First-principles data

tetragonal GaCrSbO6 [P4_2nm]
functional: r2SCAN+U
E_above_hull: 27 meV per atom
density: 6.07 g/cm3
heat of formation with spin-orbit effects included: -1.925 eV atom⁻¹

orthorhombic rubidium gold fluoride Rb2AuF [Pnma]
functional: r2SCAN+rVV10
E_above_hull: 77 meV per atom
crystal binding energy relative to isolated atoms: 3.10 eV atom⁻¹
density: 5.26 g/cm3
heat of formation with spin-orbit effects included: -1.477 eV atom⁻¹

tetragonal francium magnesium antimonide FrMg4Sb3 [P4/mmm]
functional: r2SCAN+rVV10
E_above_hull: 0.0 meV per atom
density: 4.43 g/cm3
heat of formation with spin-orbit effects included: -0.621 eV atom⁻¹

tetragonal Gd3Cu2CmO8 [P4mm]
functional: r2SCAN+U
E_above_hull: 7 meV per atom
density: 8.94 g/cm3
total magnetization: 0.00 μB per formula unit
heat of formation with spin-orbit effects included: -2.905 eV atom⁻¹